Computed values

Within PBE, hcp Cd is found to have a unit-cell volume (2 atoms) of 45.31 Å³.
ZnP$_{2}$ [P6$_{3}$/mmc, no. 194] was studied in r²SCAN, where its unit-cell volume equals 94.93 Å³ and its number of atoms in the cell equals 6.
Within r²SCAN, Zr$_{2}$Ni$_{12}$P$_{7}$ [P-6, no. 174] is found to have a unit-cell volume (Z = 1) of 246.8 Å³.
Within vdW-DF3-opt2, Ag$_{2}$CdTiS$_{2}$Te$_{2}$ [Fmm2, no. 42] is found to have a unit-cell volume of 869.9 Å³ and a number of atoms in the cell of 32.
RhNiCu$_{2}$Al$_{4}$ [Amm2, no. 38] was studied in PBEsol, where its unit-cell volume equals 202.6 Å³, its number of atoms in the cell equals 16 and its volume per atom equals 12.67 Å³.
SnCN$_{2}$H$_{5}$Cl$_{3}$ [Amm2, no. 38] was studied in PBE+D3, where its unit-cell volume (24 atoms) equals 394.6 Å³ and its volume per atom equals 16.44 Å³.
Mn$_{3}$Cu$_{6}$Ge$_{4}$ [P6/mmm, no. 191] was studied in r²SCAN, where its unit-cell volume equals 186.4 Å³, its number of formula units Z equals 1 and its volume per atom equals 14.34 Å³.
Within HSE06, CoNi$_{12}$Li$_{3}$ [P4/mmm, no. 123] is found to have a unit-cell volume (16 atoms) of 174.4 Å³ and a volume per atom of 10.90 Å³.
SiSe$_{2}$ [P-3m1, no. 164] was studied in PET-OMat-S+D3(BJ) (machine-learned potential), where its unit-cell volume equals 64.34 Å³ and its number of atoms in the cell equals 3.
Within SG4, Mg$_{3}$CuZn$_{2}$CdSi$_{2}$ [Amm2, no. 38] is found to have a unit-cell volume (Z = 2) of 305.1 Å³.
Hf$_{2}$WSe$_{2}$Te$_{4}$ [P3m1, no. 156] was studied in r2SCAN+rVV10, where its unit-cell volume equals 242.2 Å³, its number of formula units Z equals 1 and its volume per atom equals 26.91 Å³.
orthorhombic CoTe2 [Pnnm] was studied in r2SCAN+rVV10, where its unit-cell volume equals 132.1 Å³, its number of formula units Z equals 2 and its volume per atom equals 22.01 Å³.
ZrVMoGe$_{2}$ [Pmc2$_{1}$, no. 26] was studied in PBEsol, where its unit-cell volume (Z = 2) equals 158.6 Å³.
Within r²SCAN, Ag$_{2}$CuSbSe$_{4}$ [I-42m, no. 121] is found to have a unit-cell volume (16 atoms) of 412.4 Å³.
Mg$_{4}$Pd$_{5}$Cu [P4/mmm, no. 123] was studied in r²SCAN, where its unit-cell volume (Z = 1) equals 151.2 Å³ and its volume per atom equals 15.12 Å³.
Within SevenNet-0 (machine-learned potential), Pt$_{2}$Ni$_{3}$Ge$_{2}$Si$_{3}$ [P3m1, no. 156] is found to have a unit-cell volume of 153.2 Å³ and a number of atoms in the cell of 10.
Within PET-OMat-S (machine-learned potential), Sr$_{2}$Co$_{2}$CP$_{2}$ [C2/m, no. 12] is found to have a unit-cell volume (Z = 2) of 247.3 Å³.
Within MACE-MPA-0 (machine-learned potential), La$_{4}$Y$_{2}$O$_{9}$ [C2/m, no. 12] is found to have a unit-cell volume of 471.4 Å³ and a number of formula units Z of 2.
Ba$_{2}$InSi [Amm2, no. 38] was studied in r²SCAN, where its unit-cell volume (Z = 2) equals 294.6 Å³.
Within r2SCAN+rVV10, TlCoCl$_{3}$ [P6$_{3}$/mmc, no. 194] is found to have a unit-cell volume of 235.9 Å³, a number of formula units Z of 2 and a volume per atom of 23.59 Å³.
InAlAsBi [P3m1, no. 156] was studied in PBE, where its unit-cell volume (Z = 1) equals 124.5 Å³ and its volume per atom equals 31.12 Å³.
Within r²SCAN, YMgPS [P3m1, no. 156] is found to have a unit-cell volume (4 atoms) of 93.64 Å³.
CuAgSr2As2 [Amm2] was studied in r²SCAN, where its unit-cell volume (12 atoms) equals 285.2 Å³ and its volume per atom equals 23.76 Å³.
AlB$_{3}$P$_{4}$ [R3m, no. 160] was studied in PBEsol, where its unit-cell volume (hexagonal axes) equals 322.4 Å³ and its number of atoms in the cell equals 24.